Calculated properties

| crystal | space group | case | theory | remark | result |
|---|---|---|---|---|---|
| WGeSi | P4/nmm | (101) surface | r²SCAN | - | E_surf 2.19 J/m2 |
| ScRuAuZn | Pmmm, orthorhombic | - | r²SCAN | - | theoretical bandgap energy 0.00 eV |
| NbS2Br2 | C2/m, monoclinic | T/K = 600 | r2SCAN+rVV10 | - | κph 2.3 W m⁻¹ K⁻¹; isotopically pure κph 2.3 W m⁻¹ K⁻¹; lattice thermal conductivity of a polycrystal with 100 nm grains 1.8 W m⁻¹ K⁻¹; lattice contribution to the thermal diffusivity 1.4 mm²/s; isochoric heat capacity Cv 1.65 MJ/(m³ K); anharmonic phonon linewidth as a percentage of phonon frequency (weighted by heat capacity) 3.3 |
| Ba3Lu4O9 | R32, rhombohedral | F on the O site (F_{O}), 18f site at (0.01, 0.46, 0.44), most favorable growth conditions for the defect | r2SCAN with HSE06 band edges | further charges may be stable; The perfect crystal gains by a distortion that a defect or a carrier set off in another calculation, so it is probably unstable at 0 K, and these numbers are for the undistorted form | formation energy at the VBM for charge state +1 -3.04 eV |
| SrSnSi3O9 | P-6c2, hexagonal | Si vacancy (V_{Si}), at the defect's most favorable μ limit | r2SCAN with HSE06 band edges | - | formation energy at the VBM for charge state +2 3.54 eV; formation energy at the VBM for charge state +1 4.82 eV; formation energy at the VBM for charge state 0 6.44 eV; formation energy at the VBM for charge state -1 9.11 eV; formation energy at the VBM for charge state -2 12.23 eV; formation energy at the VBM for charge state -3 16.58 eV |
| NiRh4Ga3 | Pmmm, orthorhombic | - | r²SCAN | - | spontaneous magnetization 0.19 T; spin polarization at EF -46 % |
| Ru2AuAl3 | - | (110) film, about 11 Å thick (on the ordered crystal's own axes) | HSE06 | - | electronic density of states near the Fermi level (within about 0.2 eV) 0.201 states/eV per atom |
| BaCa2S3 | Immm, orthorhombic | - | PBEsol | - | compression modulus 48 GPa |
| Ba2DySbO6 | Fm-3m | holes | HSE06 | - | S (300 K, doping 1e+18 cm⁻³) 745 uV/K; S (300 K, doping 1e+19 cm⁻³) 547 uV/K; S (300 K, doping 1e+20 cm⁻³) 350 uV/K; S (300 K, doping 1e+21 cm⁻³) 162 uV/K |
| BaSrCu4O4 | I-4m2 | - | PET-OMAD-S (machine-learned potential) | - | compression modulus 75 GPa |
| Heusler Ru2HfSn | Fm-3m | 99Ru Mössbauer spectrum | r²SCAN | - | Ru isomer shift relative to Ru metal -0.56 mm/s; quadrupolar coupling constant at the Ru nucleus 0.00 mm/s |
| Pt3Pd4 | R3, rhombohedral | using the Pt3Ni4 cell parameters | PET-OMat-S (machine-learned potential) | - | modulus of rigidity (Hill average) 99.01 GPa; VRH Young's modulus 276.6 GPa; c11 636.1 GPa; c12 378.2 GPa; c13 334.6 GPa; c33 656.6 GPa |
| Ti5MnFe4 | P4/mmm, tetragonal | - | r²SCAN | metallic, and in good metals electrons carry most of the heat | B/G 1.72; longitudinal speed of sound 6.82 km/s; transverse speed of sound 3.90 km/s; average speed of sound 4.33 km/s; Debye temp. 552 K; κph,min 1.5 W m⁻¹ K⁻¹ |
| SrPdSbO6 | P312 | - | r²SCAN | - | unscreened free-carrier plasma energy ħω_p 0.83 eV; energy of the lowest plasmon mode 5.46 eV; total solar absorptance of an opaque surface 83 %; daylight transmittance of a 10 nm film 89 %; spectral extent of optical hyperbolicity 0.00 eV; average interband ε₂ between 800 and 2500 nm 4.0 |
| PaHCl2 | P63/mmc, hexagonal | - | HSE06 | - | theoretical bandgap energy 0.22 eV |
| SrAuIn3 (101) surface | I4mm, tetragonal | - | r²SCAN | - | E_surf 0.71 J/m2 |
| BaPt4B4 | I4/m | - | r²SCAN | - | unscreened free-carrier plasma energy ħω_p 3.53 eV; minimum unscreened ħω_p over polarizations 2.78 eV; energy of the lowest plasmon mode 16.79 eV; total solar absorptance of an opaque surface 45 %; daylight transmittance of a 10 nm film 26 %; spectral extent of optical hyperbolicity 0.00 eV |
| CoRhGa2 | P4/mmm, tetragonal | - | r²SCAN | - | maximum local spin magnetic moment μ_spin within a sphere 1.26 μB |
| zinc-blende Si0.5Ge0.5 | - | Si vacancy next to Sn on the Ge site (V_{Si}–Sn_{Ge}), ordered alloy | r²SCAN | Sn_Ge(0) can rearrange into a lower defect | complex binding energy for (Sn_{Ge}-V_{Si})⁺ formed from Sn_{Ge}⁰ + V_{Si}⁺ (isolated defects minus complex) 0.89 eV; complex binding energy for (Sn_{Ge}-V_{Si})⁰ formed from Sn_{Ge}⁰ + V_{Si}⁰ (isolated defects minus complex) 0.92 eV; complex binding energy for (Sn_{Ge}-V_{Si})⁻ formed from Sn_{Ge}⁰ + V_{Si}⁻ (isolated defects minus complex) 0.90 eV; complex binding energy for (Sn_{Ge}-V_{Si})²⁻ formed from Sn_{Ge}⁰ + V_{Si}²⁻ (isolated defects minus complex) 1.04 eV |
| Ti3Co2Pd2As4 | Pm | Pt substituting for Pd (10-fold site), 1 in 6 | r2SCAN+SOC | doubtful: it includes the strain energy of another functional's geometry | substitution energy E_sub 0.08 eV |
| SrTi2Sb2O | P4/mmm, tetragonal | - | r²SCAN | - | DOS at the Fermi level (SOC included) 0.14 per eV per atom |
| MnCr2IrO8 | Cmmm, orthorhombic | - | r2SCAN+U | - | free-carrier plasma frequency 1.48 eV; RMS Fermi velocity 1.82 ×10⁵ m/s; product of resistivity and mean free path 44.4 ×10⁻¹⁶ Ω m²; minimum plasma frequency 0.93 eV; maximum Drude plasma frequency 1.79 eV; ρλ along the most favorable axis 32.6 ×10⁻¹⁶ Ω m² |
| C16H12ClNO3 | P-1, triclinic | - | r2SCAN+rVV10 | - | electron effective mass m* 10.00 mₑ |
| TeS7Cl2 | Pnma, orthorhombic | - | r2SCAN+rVV10 | - | energy offset between the first and second valence bands 0.00 eV |
| ZnAl2HfO6 | R3, rhombohedral | - | PBEsol | - | εs 15.6 |
| Cr2Pt9Ge | P4/mmm, tetragonal | - | r²SCAN | - | free-carrier plasma frequency 3.92 eV; RMS Fermi velocity 2.87 ×10⁵ m/s; product of resistivity and mean free path 10.6 ×10⁻¹⁶ Ω m²; minimum plasma frequency 3.28 eV; maximum Drude plasma frequency 4.20 eV; ρλ along the most favorable axis 9.17 ×10⁻¹⁶ Ω m² |
| NiSnF4 | P-1, triclinic | - | r2SCAN+U | - | compression modulus 38 GPa |
| YZnAsO | P4/nmm | Mg on Y's site | HSE06 | - | transition level ε(-/0) measured from the VBM 0.00 eV; transition level ε(-/0) measured down from the CBM 1.79 eV |
| orthorhombic P(010)/tetragonal Sr3SiO5(101) interface | - | - | r2SCAN+rVV10 with HSE06 band edges | - | valence band step from Sr3SiO5 to P 2.76 eV; conduction band step from Sr3SiO5 to P -2.46 eV |
| Ca3MgO4 | Pmmm, orthorhombic | hole carriers | HSE06+SOC | - | S (600 K, doping 1e+18 cm⁻³) 743 uV/K; S (600 K, doping 1e+19 cm⁻³) 545 uV/K; S (600 K, doping 1e+20 cm⁻³) 349 uV/K; S (600 K, doping 1e+21 cm⁻³) 170 uV/K |
| ordered Sr0.5Ca0.5O2 | C2/m, monoclinic | - | HSE06 | - | heat of formation -1.93 eV per atom |
| K4Os2OCl10 | I4/mmm, tetragonal | Os-189 Mossbauer data | r2SCAN+rVV10 | - | Os Mössbauer isomer shift with respect to the ¹⁸⁹Ir source 0.96 mm/s |